DFT results

At the r2SCAN level, the (110) facet of orthorhombic BFMg2O3 (Pnma) (outermost layer half a layer of O2F2, subsurface Mg) shows an E − E_VBM of occupied surface states of 0.49 eV, a surface LUMO depth below the bulk conduction band minimum of 0.79 eV and a direction-averaged surface stress (tensile positive) of 1.1 N/m.